## W3RuN4 (P3m1)
LDA (VWN) results
density of states within about 0.2 eV of the Fermi energy: 0.627 states/eV per atom